DFT results

Formula & Symmetry & Functional & Reflectance at a wavelength of 450 nm [%] & Reflectance at a wavelength of 550 nm [%] & Reflectance at a wavelength of 633 nm [%] & Reflectance at a wavelength of 650 nm [%] \\
\hline
TiGa2 & Cmmm & DFT-r2SCAN & 50 & 54 & 53 & 52 \\
Ca$_{2}$PdAg & Fm-3m & DFT-r2SCAN & 45 & 73 & 77 & 78 \\